## MgRuGa in Pmmm, orthorhombic
SG4 results
unit cell volume (Z = 1): 53.84 Å³